CrZr2AsSe4 in R-3m / r²SCAN+rVV10 (remark: the magnetic order is undecided) / total magnetic moment per formula unit: 0.00 μB
ScZr3Cd4 in I4/mmm / GGA-PBE / total magnetic moment per formula unit: 0.00 μB
orthorhombic Sr2FeO3 in Immm / r²SCAN / total magnetic moment per formula unit: 0.00 μB
trigonal VRu3Ge2 in P-3m1 / r²SCAN / total magnetic moment per formula unit: 0.00 μB
cubic Ca2Rh2O7 in Fd-3m / r²SCAN / total magnetic moment per formula unit: 4.00 μB
cubic Zr4N3H in Pm-3m / r²SCAN / total magnetic moment per formula unit: 0.00 μB
tetragonal KNa2BrF2 in P4/mmm / r²SCAN / total magnetic moment per formula unit: 0.00 μB
hexagonal YbAgGe in P-62m / r²SCAN+D3 / total magnetic moment per formula unit: 0.43 μB